With r²SCAN, we obtain for La4OsCI2 (P-3m1) a shear modulus of 25 GPa and an E-modulus of 64 GPa.
With r²SCAN+rVV10, we obtain for C4H12Cl4N2Pt (Cmce) a shear modulus of 6.1 GPa, an E-modulus of 16.4 GPa, a Poisson coefficient of 0.36, a density of 2.72 g/cm3, an inverse volume compressibility of 18.7 GPa and a universal anisotropy index A^U of 4.4.